Calculated properties

formula & method & remark & conduction band step from the first layer to the second layer [eV] \\
\hline
Hg0.0625Mg0.9375Te/InSb heterostructure, (110) orientation, at the in-plane lattice constant of InSb & HSE06 + SOC & this method failed a lab check: barrier for electrons & -1.222 \\